Calculated properties

Crystal	Symmetry	Theory	Remark	Net magnetic moment [μB/formula unit]
B2SeS	P-3m1, trigonal	r²SCAN+D4	-	0.00
LaRuSi	P4/nmm, tetragonal	PBE	-	0.00
NaV7O8	Fmm2, orthorhombic	r2SCAN	-	0.00
Ni3Mn2O7	Cmc21	PBE+U	another spin order may be lower	10.00
Zr6SnSi	Pm-3, cubic	r2SCAN	-	1.58
Mo4Cr2InO17	P-3m1, trigonal	PBE+U	another spin order may be lower	3.00
CaCe3Se4	C2/m	r²SCAN+rVV10	-	0.00
CuMnP2S6	C2, monoclinic	r²SCAN+rVV10	-	0.00
CuTe	F-43m, cubic	r2SCAN	-	0.00
In8AsP7	Pm, monoclinic	r²SCAN+rVV10	-	0.00
Cu2MnSiSSe3	Cm, monoclinic	HSE06	another spin order may be lower	5.00
K2Ag2UTe4	C2/m	r²SCAN+rVV10	-	0.00